Computed values

Within r²SCAN, AlGaPt₂Ti₂Li₂ (P4̄m2) is found to have a m_e* (DOS) of 1.0 m0, an effective conduction band density of states (300 K) of 2.5e+19 cm^-3, an energy separation to the next conduction band of 0.06 eV, an effective mass of holes of 1.4 m0, a m_dh* of 5.2 m0 and an effective density of states in the valence band at 300 K of 3e+20 cm^-3.

Sc₂CaO₄ (Fd3̄m) was studied in r²SCAN, where its Froehlich coupling parameter of the electron polaron equals 2.59, its polaron binding energy E_pol (electron) equals 208 meV, its m*_pol (electron) equals 1.6 m0, its Fröhlich α (holes) equals 3.82, its h⁺ polaron binding energy equals 312 meV and its polaron effective mass m_p* (holes) equals 4.7 m0.